monoclinic Pd4AuB (space group C2/c, #15) / linear response in r2SCAN / r2SCAN electron-phonon coupling strength 0.17
monoclinic VB3 (space group C2/m, #12) / linear response in r2SCAN / r2SCAN electron-phonon coupling strength 0.21